DFT results

Formula, Space group, Functional, Result
Nb2MnBe2Al, Cmcm, DFT (PBEsol), volume of the conventional unit cell 307.2 Å³; number of formula units Z 4; volume per atom 12.80 Å³
RhNi3Al4, Im-3m, PET-OMat-S (machine-learned potential), conventional cell volume 200.0 Å³; number of formula units Z 2